{"compound": "BeVF5", "space_group": "C2/c", "method": "DFT-HSE06", "magnitude of the largest V magnetic moment within atomic spheres [Bohr magnetons]": 1.55}
{"compound": "Ag2CoTi2S6", "space_group": "C2/m", "method": "DFT-HSE06", "magnitude of the largest Ti magnetic moment within atomic spheres [Bohr magnetons]": 0.41}
{"compound": "CuNi2F6", "space_group": "C2/m", "method": "DFT-HSE06", "magnitude of the largest Ni magnetic moment within atomic spheres [Bohr magnetons]": 1.75, "magnitude of the largest Cu magnetic moment within atomic spheres [Bohr magnetons]": 0.84}
{"compound": "Ba3V2O7", "space_group": "I4/mmm", "method": "DFT-HSE06", "magnitude of the largest V magnetic moment within atomic spheres [Bohr magnetons]": 0.77}
{"compound": "K4In3RuO8", "space_group": "R-3m", "method": "DFT-HSE06", "magnitude of the largest Ru magnetic moment within atomic spheres [Bohr magnetons]": 0.69}
{"compound": "K4NaF6", "space_group": "R-3c", "method": "DFT-HSE06", "magnitude of the largest F magnetic moment within atomic spheres [Bohr magnetons]": 0.17}
{"compound": "MgCoMn3O8", "space_group": "C2/m", "method": "DFT-HSE06", "remark": "In HSE06's run a moment on Co fell from 1.80 to 0.03 μB. In many like cases that we examined, a state that kept its moment lay lower in HSE06, so this gap may be a higher state's, and far off", "magnitude of the largest Mn magnetic moment within atomic spheres [Bohr magnetons]": 3.41}
{"compound": "Cs2LiCeI6", "space_group": "Fm-3m", "method": "DFT-HSE06", "magnitude of the largest Ce magnetic moment within atomic spheres [Bohr magnetons]": 1.00}
{"compound": "TlCoCrCl6", "space_group": "C2", "method": "DFT-HSE06", "magnitude of the largest Cr magnetic moment within atomic spheres [Bohr magnetons]": 2.77, "magnitude of the largest Co magnetic moment within atomic spheres [Bohr magnetons]": 2.67}
{"compound": "CsNiAsF6", "space_group": "C2", "method": "DFT-HSE06", "magnitude of the largest Ni magnetic moment within atomic spheres [Bohr magnetons]": 1.74}
{"compound": "Cs6TiS4", "space_group": "P63mc", "method": "DFT-HSE06", "magnitude of the largest Ti magnetic moment within atomic spheres [Bohr magnetons]": 0.79}
{"compound": "Cs3K3MnBr8", "space_group": "R-3m", "method": "DFT-HSE06", "magnitude of the largest Mn magnetic moment within atomic spheres [Bohr magnetons]": 4.61}